Simulation summary

* PbInClF2 (space group P2_1/m, No. 11): r2SCAN+rVV10 effective mass of holes in the a direction 0.78 m_e, effective hole mass parallel to b 2.5 m_e, effective mass of holes along c* 25 m_e
* Hf3Pd4Si4 (space group Immm, No. 71): r2SCAN stiffness matrix element C11 283 GPa, stiffness matrix element C12 134 GPa, stiffness matrix element C13 120 GPa, stiffness matrix element C22 289 GPa, stiffness matrix element C23 111 GPa, stiffness matrix element C33 332 GPa